DFT results

Compound, Symmetry, Theory, Result
cubic CaZrF6, Fm-3m, DFT (LDA), unit cell volume 592.0 Å³; number of atoms in the cell 32; volume per atom 18.50 Å³
tetragonal PbHfO₄, I4₁/a, r²SCAN+rVV10, unit cell volume 285.6 Å³; number of formula units Z 4